Simulation summary

| Crystal | Symmetry | Theory | Result |
|---|---|---|---|
| Cu2PtRh | C2/m | r²SCAN | net spin moment 0.0 μB per atom |
| Ta2CrTe6 | P-1 | r2SCAN+rVV10 | modulus of rigidity 17.8 GPa; Young modulus 43.8 GPa; Poisson coefficient 0.23; mass per unit volume 7.79 g/cm^3; B 25.7 GPa; A_U 1.7 |
| InPt6Mn | P4/mmm | SevenNet-0 (machine-learned potential) | G_Hill 43.06 GPa; Hill Young's modulus E_H 120.6 GPa; single-crystal elastic constant C11 244.1 GPa; single-crystal elastic constant C12 189.2 GPa; single-crystal elastic constant C13 179.7 GPa; single-crystal elastic constant C33 229.6 GPa |
| FeMn3O8 | P6_3mc | r2SCAN+U | modulus of rigidity 80.0 GPa; Young modulus 201 GPa; Poisson coefficient 0.26; mass per unit volume 4.69 g/cm^3; B 134 GPa; A_U 0.31 |